DFT results

* AgCuGaAlS4 (P2221): r2SCAN+rVV10 unit cell volume 314.7 Å³, number of formula units Z 2
* PbCdSe₂ (I4̄2d): HSE06 unit cell volume 547.3 Å³, number of formula units Z 4
* HfPtSi (Pnma): r2SCAN unit cell volume (Z = 4) 192.0 Å³
* Nb₂WMoCo₈ (P3m1): BEEF-vdW (remark: doubtful: a missing or small moment may come from starting with too little spin, or none) unit cell volume 149.0 Å³, number of formula units Z 1, volume per atom 12.41 Å³
* CaCd2As2 (P-3m1): PBEsol unit cell volume (Z = 1) 117.6 Å³, volume per atom 23.52 Å³
* Zr₃Os₃AlSi₂ (P6̄2m): r2SCAN unit cell volume 145.5 Å³, number of atoms in the cell 9
* Mn₂Fe₂NiPd₂ (I4mm): MACE-MPA-0 (machine-learned potential) unit cell volume (Z = 2) 179.8 Å³
* Ir₂SOCl₂ (Pm): vdW-DF-C09 unit cell volume 100.6 Å³, number of atoms in the cell 6, volume per atom 16.76 Å³